Within r2SCAN+rVV10, Ca2SiSe4 in P21/m is found to have a b-axis hole mass mh,b of 0.30 m_0, a m*h (5° off [101]) of 1.4 m_0 and a m*h (15° off [10−1]) of 1.9 m_0.
Within r2SCAN+rVV10, CsOH in P21/m is found to have a b-axis hole mass mh,b of 1.6 m_0, a m* of holes at 5° from the a-axis of 2.2 m_0 and a hole effective mass at 5° from the c* axis of 6.4 m_0.
SrAlB3O7 in Cmme was studied in r²SCAN, where its hole effective mass along the a axis equals 0.79 m_0, its c-axis hole effective mass equals 5.3 m_0 and its b-axis hole mass mh,b equals 8.0 m_0.
Within r²SCAN, calcium manganese nitride (Ca2MnN2) in C2/m is found to have a b-axis hole mass mh,b of 0.28 m_0, an effective hole mass along a direction tilted 8° from the c axis of 13 m_0 and a hole effective mass mh* at 8° from the (100) normal of 27 m_0.
Within r2SCAN+rVV10, barium lanthanum indium selenide (BaLa2In2Se7) in Pbam is found to have a hole effective mass along the a axis of 0.26 m_0, a c-axis hole effective mass of 1.2 m_0 and a b-axis hole mass mh,b of 1.8 m_0.
manganese iron oxide (Mn3FeO8) in R-3m was studied in r2SCAN+U+rVV10, where its in-plane (ab) hole effective mass equals 1.8 m_0 and its c-axis hole effective mass equals 47 m_0.
Within r2SCAN+U+rVV10, Tl2CdMnBr6 in R-3 is found to have an in-plane (ab) hole effective mass of 0.88 m_0 and a c-axis hole effective mass of 0.81 m_0.
Within r2SCAN+rVV10, yttrium indium aluminum sulfide (YIn2AlS6) in C2/c is found to have a hole effective mass along the a axis of 0.70 m_0, a mh* (⊥ ab plane) of 1.2 m_0 and a b-axis hole mass mh,b of 4.0 m_0.
Ce3CdAlS7 in P63 was studied in r²SCAN, where its c-axis hole effective mass equals 35 m_0.
yttrium silver sulfide (YAg5S4) in Immm was studied in r²SCAN, where its b-axis hole mass mh,b equals 0.42 m_0, its c-axis hole effective mass equals 1.4 m_0 and its hole effective mass along the a axis equals 2.0 m_0.
Within r2SCAN+U+rVV10, cesium nickel tribromide in P63/mmc is found to have an in-plane (ab) hole effective mass of 2.3 m_0 and a c-axis hole effective mass of 4.6 m_0.
Ni2CoCl6 in C2/m was studied in r2SCAN+U+rVV10, where its b-axis hole mass mh,b equals 1.6 m_0 and its m*h (25° off [101]) equals 2.5 m_0.